Calculated properties

Formula & Symmetry & Method & Remark & Result \\
\hline
Be$_2$AmSi$_2$O$_7$ & Pmn2$_1$ & r²SCAN & - & magnetic moment per formula unit 7.00 μB \\
cubic double perovskite Ba$_2$ScTaO$_6$ & - & r²SCAN & - & magnetic moment 0.00 μB per formula unit \\
K$_2$NiP$_2$ & Cmcm & r²SCAN & - & magnetic moment 0.00 μB per formula unit \\
Mn$_2$FeSi & Fm$\bar{3}$m & PBE & not the ground state & net moment 2.16 μB/formula unit \\
AlBPN & R3m & r2SCAN+rVV10 & - & magnetic moment 0.00 μB per formula unit \\
Ti$_3$PdSb$_7$ & Pnma & r²SCAN & - & magnetic moment 0.00 μB per formula unit \\
BaAl$_2$V$_2$O$_8$ & P$\bar{3}$ & revPBE0 & another spin order may be lower & total magnetic moment 2.00 μB per formula unit \\
BaPt3O4 & Pm-3n & r²SCAN & - & total magnetic moment 0.00 μB/formula unit \\
SrBe(OH)4 & Cc & r2SCAN+rVV10 & - & total magnetization 0.00 μB per formula unit \\
HgMnF2 & R-3m & r2SCAN+U+rVV10 & - & total spin moment 5.0 μB/formula unit \\
RbAl$_3$SnAs$_4$ & P3m1 & r2SCAN+rVV10 & - & net magnetic moment 0.00 μB per formula unit \\
FeRh$_4$ & I4/mmm & HSEsol & not the ground state & total spin moment 4.33 μB/formula unit \\
Cd15Be8AuO24 & P1 & r²SCAN & - & total magnetic moment 0.00 μB/formula unit \\
Mo3N4 & P4/mmm & r²SCAN & - & net magnetic moment 0.00 μB/formula unit \\
skippenite (Bi2TeSe2) & R-3m & r2SCAN+rVV10 & - & total magnetization 0.00 μB per formula unit \\
CrAg$_3$S$_4$ & P$\bar{4}$3m & TASK & another spin order may be lower & total magnetization 1.08 μB per formula unit \\
NaNdSe2 & P-3m1 & r2SCAN+rVV10 & 4f moments left out & net moment 0.00 μB/formula unit \\
MnCo$_2$Ge & Fm$\bar{3}$m & PBEsol & - & total spin moment per formula unit 5.0 μB \\
AlMo$_3$N$_5$ & Cmc2$_1$ & r²SCAN & - & total magnetic moment per formula unit 0.00 μB \\
BaBeO2 & Cmce & r²SCAN & - & total spin moment 0.00 μB/formula unit \\
Co$_5$Ni$_3$Ru$_2$ & Amm2 & r²SCAN & another spin order may be lower & net magnetic moment 11.98 μB/formula unit \\
V$_2$Co$_3$ & I4/mmm & PBEsol+SOC & another spin order may be lower & net moment per formula unit 1.86 μB \\
Cs$_2$CdI$_4$ & P2$_1$/m & PBE & - & total spin moment 0.00 μB/formula unit \\
ZrPd$_6$Sn & Fm$\bar{3}$m & r²SCAN & - & magnetic moment 0.00 μB/formula unit \\